compound  symmetry  case  method  calculated forbidden gap width at the crystal surface [eV]
double perovskite Ca₂AlTaO₆  -  (010) slab, terminated by a half-occupied layer of O over a half-occupied layer of O, Ca, O, AlTa, O, Ca and 2 O  DFT (r2SCAN)  4.06
RbYbO₂  No. 166  (101̄4) slab, terminated by O over RbYb  DFT (r2SCAN)  0.62